Simulation summary

| Crystal | Space group | Functional | Result |
|---|---|---|---|
| ordered Ba0.75Sr0.0625Ca0.1875 | P4/mmm, No. 123 | DFT (r2SCAN) | distance to the convex hull 18 meV/atom; cohesive energy of the solid 2.02 eV atom⁻¹; Fermi-level density of states 0.92 per eV per atom; bare electronic specific heat coefficient γ 2.17 mJ/(mol K²); density 3.11 g/cm3 |
| MoPtSi | Pnma | DFT (r2SCAN) | distance to the convex hull 71 meV/atom; cohesive energy of the solid 5.83 eV atom⁻¹; Fermi-level density of states 0.41 per eV per atom; bare electronic specific heat coefficient γ 2.91 mJ/(mol K²); density 12.24 g/cm3; SOC-corrected formation energy -0.490 eV atom⁻¹ |
| SrCaPt2Zn2 | P-3m1 | DFT (r2SCAN) | distance to the convex hull 26 meV/atom; cohesive energy of the solid 3.82 eV atom⁻¹; Fermi-level density of states 0.35 per eV per atom; bare electronic specific heat coefficient γ 4.98 mJ/(mol K²); density 8.16 g/cm3; SOC-corrected formation energy -0.759 eV atom⁻¹ |
| Ni3TiSc2 | P6_3/mmc, No. 194 | PBEsol+DMFT | linear specific heat coefficient γ 12.072 mJ/(mol K²) |
| HfNbIr4Zn2 | P4/mmm | PBEsol+DMFT | linear specific heat coefficient γ 5.504 mJ/(mol K²) |
| NbGe2 | I4/mmm, No. 139 | PET-OMAD-S (machine-learned potential) | absolute entropy at 298.15 K 96.12 J/(mol K) |
| L12 Rh3Ta | - | PBEsol+DMFT | linear specific heat coefficient γ 5.308 mJ/(mol K²) |
| MoTmO4 | C2/c, No. 15 | hybrid HSE06, quasi-harmonic to first order, at constant pressure, with the electrons' part, if any | constant-pressure heat capacity C_p at 300 K (HSE06) 114.6 J/(mol K) |